Na<sub>2</sub>ThPuTe<sub>4</sub> (P2/m, no. 10); r2SCAN+rVV10; nearest neighbours (Th–Te): 3.13 Å; nearest neighbours (Pu–Te): 3.18 Å; nearest neighbours (Na–Te): 3.19 Å
C2/m indium disilicate (010) grown on P-3m1 hafnium disulfide (0001); r2SCAN+rVV10; work of separation: 0.441 J/m²; shortest distance across: 2.64 Å; interface dipole: 0.711 eV
BaLaAgS<sub>3</sub> (Cmcm, no. 63), electrons in the conduction band; HSE06 + spin-orbit coupling; Seebeck coefficient at 300 K (doping 1e+18 per cm³): -458 μV/K; Seebeck coefficient at 300 K (doping 1e+19 per cm³): -264 μV/K; Seebeck coefficient at 300 K (doping 1e+20 per cm³): -99 μV/K; Seebeck coefficient at 300 K (doping 1e+21 per cm³): -25 μV/K
Au<sub>3</sub>Ag<sub>4</sub> (Immm, no. 71); r2SCAN+SOC; energy of formation: -0.07 eV/atom
ordered In<sub>0.75</sub>Ga<sub>0.25</sub>Te<sub>0.5</sub>S<sub>0.5</sub> (Pm, no. 6); MS0; hole mass (harmonic mean over directions): 0.705 m_e
CoTaTe<sub>5</sub> (Cmcm, no. 63); r2SCAN+rVV10; colour CIELAB (L*): 71; colour CIELAB (a*): 2; colour CIELAB (b*): 2; colour CIELAB (C*): 3
Li<sub>5</sub>MgSbTe<sub>2</sub>(01-12) surface (P3m1, no. 156); r2SCAN+rVV10; surface energy: 0.48 J/m2
SrCa2Bi2 (P-3m1); r2SCAN+rVV10; isochoric specific heat at 298 K: 0.207 J/(g K)
Na<sub>6</sub>(PF<sub>6</sub>)F<sub>6</sub> (P-1, no. 2); r²SCAN; nearest neighbours (P–F): 1.61 Å; nearest neighbours (F–F): 2.09 Å; nearest neighbours (Na–F): 2.15 Å
Ga<sub>6</sub>AsSb<sub>5</sub> (Pmm2, no. 25); GGA-PBEsol (remark: without LO-TO splitting); top optical phonon: 243 cm-1
TaW(100) surface (Cm, no. 8), TaW-terminated, with 2 W beneath; r²SCAN; work function: 4.05 eV
B20 PtAl, substitutional vanadium on the Pt site, 1-in-16 replacement; GGA-PBEsol; density of states within about 0.4 eV of the Fermi level: 0.256 states/eV per atom; spin polarisation near the Fermi level: 17.24 %; net spin moment of the cell: 3.067 μB; largest spin moment on one atom: 2.111 μB
Cu<sub>3</sub>Si(001) surface (Pmmn, no. 59), terminated by 2 Cu, with Si beneath; r²SCAN; outer atoms move out from slab middle (Cu): -0.20 Å
Ta<sub>2</sub>VFe<sub>3</sub> (P6<sub>3</sub>/mmc, no. 194); r²SCAN; shear modulus: 105 GPa; Young's modulus: 268 GPa; Poisson ratio: 0.28; density: 11.7 g/cm³; hydrostatic bulk modulus: 205 GPa; universal anisotropy index: 0.14
lithium/gallium arsenide (001); r2SCAN with HSE06 band edges (remark: this method failed a lab check: a barrier's change between two contacts on one III–V crystal; this method failed a lab check: a barrier's change between two nitrides or other such compounds on Si or Ge); electron barrier: 0.000900 eV; hole barrier: 1.22 eV
RuNi<sub>3</sub> (Pm-3m, no. 221), same cell size and shape as RuPd<sub>3</sub>; WC; elastic constant C12: 39.46 GPa; elastic constant C44: 51.95 GPa; largest spin moment on one atom: 1.877 μB; Poisson's ratio (Hill average): 0.217; longitudinal speed of sound in a polycrystal: 3.728 km/s; transverse speed of sound in a polycrystal: 2.241 km/s